Computed values

When NbMoCo3Al3 [Pmm2] is calculated with PBEsol+DMFT, the electronic specific-heat coefficient γ is 50.912 mJ/(mol K²).
When Zn2Ni12CuAg [Cmmm, #65] is calculated with PBEsol+DMFT, the electronic specific-heat coefficient γ is 192.5 mJ/(mol K²).
We ran PBEsol+DMFT on CoPt3 [P4/nmm, #129] and found that its electronic specific-heat coefficient γ is 59.04 mJ/(mol K²).
We ran PBEsol+DMFT on Co3GaAl2In [C2/m, #12] and found that its electronic specific-heat coefficient γ is 22.113 mJ/(mol K²).
When Co3Ag4Cu [P2/m, #10] (under biaxial strain of +1% in the (001) plane) is calculated with PBEsol+DMFT, the electronic specific-heat coefficient γ is 184.56 mJ/(mol K²).
When L12 VPd3 (uniaxial strain ∥ [001]: +1.5%) is calculated with PBEsol+DMFT, the electronic specific-heat coefficient γ is 73.80 mJ/(mol K²).
We ran PBEsol+DMFT on Ni2SnSb [P-6m2] (+2.4% biaxial strain in the (0001) plane, other dimensions held) and found that its electronic specific-heat coefficient γ is 6.576 mJ/(mol K²).
We ran PBEsol+DMFT on ZrCr2Se8 [P-3m1, #164] and found that its electronic specific-heat coefficient γ is 5.27 mJ/(mol K²).